Si$_2$GeSn in No. 160 by DFT (PBEsol) => cell volume V (hexagonal axes) 289.9 Å³, number of formula units Z 3